With r²SCAN+rVV10, we obtain for Ag2GeTe3 (Cc) a nearest-neighbour bond length d(Ge–Te) of 2.57 Å and a nearest-neighbour bond length d(Ag–Te) of 2.72 Å. Calculations on Fe3MgSr4O12 (Im-3m) with DFT-r2SCAN yield a nearest-neighbour bond length d(Fe–O) of 1.79 Å, a nearest-neighbour bond length d(Mg–O) of 2.04 Å and a nearest-neighbour bond length d(Sr–O) of 2.71 Å. With DFT-r2SCAN, we obtain for NbW5 (Cmmm) a first-neighbor distance r(W–W) of 2.74 Å and a nearest-neighbour bond length d(Nb–W) of 2.77 Å. With DFT-r2SCAN, we obtain for NbMnCuS4 (Imma) a nearest-neighbour bond length d(Cu–S) of 2.26 Å, a nearest-neighbour bond length d(Mn–S) of 2.45 Å and a nearest-neighbour bond length d(Nb–S) of 2.47 Å. Calculations on AlNi2La5 (I4/mcm) with DFT-r2SCAN yield a first-neighbor distance r(Ni–Ni) of 2.72 Å, a nearest-neighbour bond length d(La–Ni) of 2.95 Å and a nearest-neighbour bond length d(La–Al) of 3.38 Å. Calculations on LaBaSi2 (Cmcm) with DFT-r2SCAN yield a first-neighbor distance r(Si–Si) of 2.43 Å, a nearest-neighbour bond length d(La–Si) of 3.20 Å and a nearest-neighbour bond length d(Ba–Si) of 3.44 Å. With DFT-r2SCAN, we obtain for cristobalite-type BAsO4 (I-4) a nearest-neighbour bond length d(B–O) of 1.47 Å and a nearest-neighbour bond length d(As–O) of 1.69 Å. With DFT-r2SCAN, we obtain for Cu3Pd2Sc4 (C2/m) a first-neighbor distance r(Cu–Cu) of 2.42 Å, a nearest-neighbour bond length d(Sc–Cu) of 2.60 Å, a nearest-neighbour bond length d(Pd–Cu) of 2.71 Å and a nearest-neighbour bond length d(Sc–Pd) of 2.74 Å. Calculations on Sr5P4 (Cmce) with r²SCAN+rVV10 yield a first-neighbor distance r(P–P) of 2.31 Å and a nearest-neighbour bond length d(Sr–P) of 3.03 Å. With DFT-r2SCAN, we obtain for Ni2TlSe2 (I4/mmm) a nearest-neighbour bond length d(Ni–Se) of 2.38 Å and a nearest-neighbour bond length d(Tl–Se) of 3.41 Å. Calculations on K2CmF6 (Immm) with DFT-r2SCAN yield a Cm–F nearest-neighbor distance of 2.18 Å and a nearest-neighbour bond length d(K–F) of 2.66 Å. Calculations on CoYb3 (Pnma) with DFT-r2SCAN yield a nearest-neighbour bond length d(Yb–Co) of 2.76 Å. Calculations on Tl4NaI5 (Immm) with r²SCAN+rVV10 yield a nearest-neighbour bond length d(Na–I) of 3.22 Å and a nearest-neighbour bond length d(Tl–I) of 3.43 Å. Calculations on TaScMn2O6 (P2_1/c) with r²SCAN+U yield a nearest-neighbour bond length d(Ta–O) of 1.98 Å, a nearest-neighbour bond length d(Sc–O) of 2.08 Å and a nearest-neighbour bond length d(Mn–O) of 2.12 Å. Calculations on Na3Cs2I5 (C2/m) with r²SCAN+rVV10 yield a nearest-neighbour bond length d(Na–I) of 3.07 Å and a nearest-neighbour bond length d(Cs–I) of 3.77 Å. With DFT-r2SCAN, we obtain for CuIr2Ta (I4/mmm) a nearest-neighbour bond length d(Ir–Cu) of 2.69 Å and a nearest-neighbour bond length d(Ta–Ir) of 2.69 Å. With r²SCAN+U, we obtain for N2H8NaFeF6 (Fm-3m) a nearest-neighbour bond length d(N–H) of 1.02 Å, a nearest-neighbour bond length d(Fe–F) of 1.94 Å and a nearest-neighbour bond length d(Na–F) of 2.32 Å. With DFT-r2SCAN, we obtain for Rh6Ti3Hf (P2_1/m) a nearest-neighbour bond length d(Ti–Rh) of 2.45 Å and a nearest-neighbour bond length d(Hf–Rh) of 2.73 Å. With r²SCAN+rVV10, we obtain for CuInZrTe3 (Pnma) a nearest-neighbour bond length d(Cu–Te) of 2.62 Å, a nearest-neighbour bond length d(Zr–Te) of 2.81 Å and a nearest-neighbour bond length d(In–Te) of 3.25 Å. Calculations on Pd5Cu2In (I4/mmm) with DFT-r2SCAN yield a nearest-neighbour bond length d(Pd–Cu) of 2.70 Å, a nearest-neighbour bond length d(Pd–In) of 2.70 Å and a first-neighbor distance r(Pd–Pd) of 2.70 Å. Calculations on ReF7 (P-1) with r²SCAN+rVV10 yield a nearest-neighbour bond length d(Re–F) of 1.83 Å. Calculations on Pu2Cl5 (C2/c) with r²SCAN+rVV10 yield a nearest-neighbour bond length d(Pu–Cl) of 2.81 Å. Calculations on CsRbFe2I8 (C2/m) with r²SCAN+U+rVV10 yield a nearest-neighbour bond length d(Fe–I) of 2.55 Å, a nearest-neighbour bond length d(Rb–I) of 3.73 Å and a nearest-neighbour bond length d(Cs–I) of 3.80 Å. With r²SCAN+U+rVV10, we obtain for MnK2I4 (P2_1/m) a nearest-neighbour bond length d(Mn–I) of 2.70 Å and a nearest-neighbour bond length d(K–I) of 3.50 Å.